Calculated properties

* CuS2Y (P-421m): PET-OMAD-S (machine-learned potential) unit cell volume (Z = 2) 158.5 Å³
* InLi3O8V2 (C2/m): r2SCAN volume of the unit cell (Z = 2) 315.0 Å³
* As12BaRu4 skutterudite: r2SCAN conventional cell volume 632.7 Å³, number of atoms in the cell 34
* SrMg2Zr3N6 (C2/m): r2SCAN unit-cell volume 305.7 Å³, number of formula units Z 2
* Kr (Im-3m): PBEsol+D3(BJ) unit cell volume 93.61 Å³, number of atoms in the cell 2
* B4CaRu4 (P42/n): r2SCAN volume of the conventional unit cell 221.8 Å³, number of atoms in the cell 18, volume per atom 12.32 Å³
* In4N3Sb (Pmm2): rVV10 conventional cell volume 161.2 Å³, number of atoms in the cell 8
* Al2VW3 (P4/mmm): HSE06 cell volume 89.05 Å³, number of atoms in the cell 6